Computed values

## Ra3CdSi2O8 in P-3m1
r2SCAN meta-GGA results
hole mass (in the ab plane): 7.5 m_e
hole mass (along c): 1.7 m_e